DFT results

rutile WO2 in P42/mnm / r²SCAN / unit-cell volume (Z = 2) 65.95 Å³